First-principles data

Task: estimate the DFT-r2SCAN result for trigonal Mg6PdPt2 [P-3m1].
Answer: unscreened free-carrier plasma energy ħω_p 6.23 eV, smallest principal Drude plasma energy ħω_p 5.79 eV, lowest plasmon energy ħω_pl 13.12 eV, negative of the ratio of the real to the imaginary part of the permittivity at 633 nm 0.94, absorptance averaged over the solar spectrum in the opaque limit 27 % and luminous transmittance T_lum for a 10 nm thin film 37 %

Task: estimate the DFT-r2SCAN result for monoclinic Ag3Zn6Ga2 [C2/m].
Answer: unscreened free-carrier plasma energy ħω_p 6.62 eV, smallest principal Drude plasma energy ħω_p 6.01 eV, lowest plasmon energy ħω_pl 11.01 eV, negative of the ratio of the real to the imaginary part of the permittivity at 633 nm 1.2, absorptance averaged over the solar spectrum in the opaque limit 18 % and luminous transmittance T_lum for a 10 nm thin film 14 %

Task: estimate the DFT-r2SCAN result for tetragonal Zr2MoGa2 [P4/mbm].
Answer: unscreened free-carrier plasma energy ħω_p 4.00 eV, smallest principal Drude plasma energy ħω_p 3.58 eV, lowest plasmon energy ħω_pl 17.57 eV, absorptance averaged over the solar spectrum in the opaque limit 47 %, luminous transmittance T_lum for a 10 nm thin film 23 % and bandwidth of hyperbolic dispersion 0.00 eV

Q: What does DFT-r2SCAN give for monoclinic Ca8PdAu2 [C2/m]?
A: The unscreened free-carrier plasma energy ħω_p is 3.00 eV, the smallest principal Drude plasma energy ħω_p is 2.84 eV, the lowest plasmon energy ħω_pl is 10.03 eV, the negative of the ratio of the real to the imaginary part of the permittivity at 633 nm is 0.83, the absorptance averaged over the solar spectrum in the opaque limit is 37 % and the luminous transmittance T_lum for a 10 nm thin film is 48 %.

Q: What does DFT-r2SCAN give for cubic Nb6IrSb [Pm-3]?
A: The unscreened free-carrier plasma energy ħω_p is 2.84 eV, the lowest plasmon energy ħω_pl is 21.17 eV, the negative of the ratio of the real to the imaginary part of the permittivity at 633 nm is 0.25, the absorptance averaged over the solar spectrum in the opaque limit is 34 %, the luminous transmittance T_lum for a 10 nm thin film is 13 % and the mean imaginary part of the interband dielectric function from 800 to 2500 nm is 60.

Q: What does DFT-r2SCAN give for CuAgIn2 [Imm2]?
A: The unscreened free-carrier plasma energy ħω_p is 7.34 eV, the smallest principal Drude plasma energy ħω_p is 7.15 eV, the lowest plasmon energy ħω_pl is 10.82 eV, the negative of the ratio of the real to the imaginary part of the permittivity at 633 nm is 0.71, the absorptance averaged over the solar spectrum in the opaque limit is 24 % and the luminous transmittance T_lum for a 10 nm thin film is 18 %.

Q: What does DFT-r2SCAN give for BaIr2P2 [I4/mmm]?
A: The unscreened free-carrier plasma energy ħω_p is 4.31 eV, the smallest principal Drude plasma energy ħω_p is 4.11 eV, the lowest plasmon energy ħω_pl is 13.80 eV, the absorptance averaged over the solar spectrum in the opaque limit is 56 %, the luminous transmittance T_lum for a 10 nm thin film is 40 % and the bandwidth of hyperbolic dispersion is 0.00 eV.

Task: estimate the DFT-r2SCAN result for orthorhombic YZr2As3 [Immm].
Answer: unscreened free-carrier plasma energy ħω_p 4.86 eV, smallest principal Drude plasma energy ħω_p 4.35 eV, lowest plasmon energy ħω_pl 17.70 eV, absorptance averaged over the solar spectrum in the opaque limit 52 %, luminous transmittance T_lum for a 10 nm thin film 43 % and bandwidth of hyperbolic dispersion 0.00 eV

Task: estimate the DFT-r2SCAN result for Ni5ZnS [P4/mmm].
Answer: unscreened free-carrier plasma energy ħω_p 2.54 eV, smallest principal Drude plasma energy ħω_p 2.34 eV, lowest plasmon energy ħω_pl 16.73 eV, negative of the ratio of the real to the imaginary part of the permittivity at 633 nm 0.45, absorptance averaged over the solar spectrum in the opaque limit 34 % and luminous transmittance T_lum for a 10 nm thin film 22 %

Q: What does DFT-r2SCAN give for orthorhombic Mg3Cu4Ga4 [Immm]?
A: The unscreened free-carrier plasma energy ħω_p is 6.16 eV, the smallest principal Drude plasma energy ħω_p is 5.15 eV, the lowest plasmon energy ħω_pl is 13.59 eV, the negative of the ratio of the real to the imaginary part of the permittivity at 633 nm is 0.92, the absorptance averaged over the solar spectrum in the opaque limit is 25 % and the luminous transmittance T_lum for a 10 nm thin film is 19 %.

Task: estimate the DFT-r2SCAN result for trigonal BaMgPt2Ga2 [P-3m1].
Answer: unscreened free-carrier plasma energy ħω_p 5.38 eV, smallest principal Drude plasma energy ħω_p 1.76 eV, lowest plasmon energy ħω_pl 12.07 eV, negative of the ratio of the real to the imaginary part of the permittivity at 633 nm 0.23, absorptance averaged over the solar spectrum in the opaque limit 38 % and luminous transmittance T_lum for a 10 nm thin film 39 %

Task: estimate the DFT-r2SCAN result for tetragonal TbCr2Si2 [I4/mmm].
Answer: unscreened free-carrier plasma energy ħω_p 3.08 eV, smallest principal Drude plasma energy ħω_p 2.66 eV, lowest plasmon energy ħω_pl 16.98 eV, absorptance averaged over the solar spectrum in the opaque limit 51 %, luminous transmittance T_lum for a 10 nm thin film 23 % and bandwidth of hyperbolic dispersion 0.00 eV

Q: What does DFT-r2SCAN give for hexagonal Zr5Sn3 [P6_3/mcm]?
A: The unscreened free-carrier plasma energy ħω_p is 2.48 eV, the smallest principal Drude plasma energy ħω_p is 2.10 eV, the lowest plasmon energy ħω_pl is 16.23 eV, the absorptance averaged over the solar spectrum in the opaque limit is 48 %, the luminous transmittance T_lum for a 10 nm thin film is 24 % and the bandwidth of hyperbolic dispersion is 0.00 eV.

Q: What does DFT-r2SCAN give for tetragonal Ti2Rh2Au [P4/mbm]?
A: The unscreened free-carrier plasma energy ħω_p is 3.86 eV, the smallest principal Drude plasma energy ħω_p is 3.70 eV, the lowest plasmon energy ħω_pl is 11.02 eV, the absorptance averaged over the solar spectrum in the opaque limit is 43 %, the luminous transmittance T_lum for a 10 nm thin film is 19 % and the bandwidth of hyperbolic dispersion is 0.00 eV.

Q: What does DFT-r2SCAN give for YCo3Si2 [P6/mmm]?
A: The unscreened free-carrier plasma energy ħω_p is 4.40 eV, the smallest principal Drude plasma energy ħω_p is 2.61 eV, the lowest plasmon energy ħω_pl is 18.75 eV, the negative of the ratio of the real to the imaginary part of the permittivity at 633 nm is 0.22, the absorptance averaged over the solar spectrum in the opaque limit is 43 % and the luminous transmittance T_lum for a 10 nm thin film is 36 %.

Q: What does r²SCAN+rVV10 give for tetragonal In3Bi [I4/mmm]?
A: The unscreened free-carrier plasma energy ħω_p is 8.22 eV, the smallest principal Drude plasma energy ħω_p is 7.60 eV, the lowest plasmon energy ħω_pl is 11.20 eV, the negative of the ratio of the real to the imaginary part of the permittivity at 633 nm is 1.2, the absorptance averaged over the solar spectrum in the opaque limit is 18 % and the luminous transmittance T_lum for a 10 nm thin film is 12 %.